DFT results

r2SCAN+rVV10 gives CeSb2 in Cmce a μ_0M_s of 0.11 T and a Fermi-level spin polarization of 66 %. DFT-r2SCAN gives Co₃ScB in Pm-3m a μ_0M_s of 0.067 T and a Fermi-level spin polarization of 2 %. DFT-r2SCAN gives CoNiCa₂N₂ in P4₂/mnm a μ_0M_s of 0.13 T and a Fermi-level spin polarization of 99 %. DFT-r2SCAN predicts that IrCuBi₂O₈ in Cmmm has a μ_0M_s of 0.17 T and a Fermi-level spin polarization of -69 %. r2SCAN+U gives NiSr₂O₄ in Fd-3m a μ_0M_s of 0.43 T and a Fermi-level spin polarization of -100 %. DFT-r2SCAN predicts that La10Ge3Bi3 in P-62m has a μ_0M_s of 0.11 T and a Fermi-level spin polarization of 18 %. r2SCAN+rVV10 predicts that TiCeRbSe₄ in P2₁/m has a μ_0M_s of 0.054 T. r2SCAN+U+rVV10 predicts that FeSrKCl₅ in C2/c has a μ_0M_s of 0.19 T. r2SCAN+U+rVV10 gives Na2TlCrBr6 in R3 a μ_0M_s of 0.12 T. DFT-r2SCAN predicts that Pt₃Ni₆LaCa₂ in R-3m has a μ_0M_s of 0.15 T and a Fermi-level spin polarization of -41 %. r2SCAN+U gives TiNaCs₂F₆ in C2/m a μ_0M_s of 0.067 T. DFT-r2SCAN gives SnHfEuRaO₆ in F-43m a μ_0M_s of 0.57 T. DFT-r2SCAN gives Co3Zn4 in I4/mmm a μ_0M_s of 0.67 T and a Fermi-level spin polarization of -30 %. r2SCAN+rVV10 predicts that RbCs₂P₂ in C2/c has a μ_0M_s of 0.063 T and a Fermi-level spin polarization of -100 %. DFT-r2SCAN gives CoCeH₆ in R-3m a μ_0M_s of 0.18 T. r2SCAN+rVV10 predicts that PuCsHCl₆ in P1 has a μ_0M_s of 0.17 T. r2SCAN+rVV10 gives PdSr₃Ba in Pmn2₁ a μ_0M_s of 0.018 T and a Fermi-level spin polarization of -10 %. DFT-r2SCAN gives La8Rh3Ir2 in C2/m a μ_0M_s of 0.012 T and a Fermi-level spin polarization of 17 %. DFT-r2SCAN predicts that Zr3VFe4 in P4/mmm has a μ_0M_s of 0.28 T and a Fermi-level spin polarization of -7 %. DFT-r2SCAN predicts that InRhNiSc in F-43m has a μ_0M_s of 0.10 T and a Fermi-level spin polarization of -27 %. DFT-r2SCAN gives GaFe₈Ti₂Mg in R3m a μ_0M_s of 1.05 T and a Fermi-level spin polarization of -12 %. r2SCAN+U+rVV10 predicts that MoCs₂I₄Cl₂ in P-1 has a μ_0M_s of 0.068 T. DFT-r2SCAN gives Eu3VO6 in Cmc21 a μ_0M_s of 1.53 T and a Fermi-level spin polarization of 100 %. DFT-r2SCAN gives GaRhLa₃ in C2/m a μ_0M_s of 0.012 T and a Fermi-level spin polarization of -12 %. r2SCAN+rVV10 predicts that Ce₂TlNaTe₄ in P2/m has a μ_0M_s of 0.082 T. DFT-r2SCAN gives Cr₃W in Cmcm a μ_0M_s of 0.014 T and a Fermi-level spin polarization of -5 %. r2SCAN+U predicts that Cr₃Mn₅O₁₆ in Cm has a μ_0M_s of 1.00 T. r2SCAN+U gives RbFe₃Se₂O₁₄H₆ in R-3m a μ_0M_s of 0.20 T. DFT-r2SCAN predicts that In₃Sc₇ in Immm has a μ_0M_s of 0.19 T and a Fermi-level spin polarization of 69 %. DFT-r2SCAN gives TaNi2Ru in P4/mmm a μ_0M_s of 0.12 T and a Fermi-level spin polarization of -55 %. DFT-r2SCAN gives CsNpS₂O₈ in P2₁/c a μ_0M_s of 0.25 T. DFT-r2SCAN gives CrNi9Ga2 in P4/mmm a μ_0M_s of 0.15 T and a Fermi-level spin polarization of -54 %.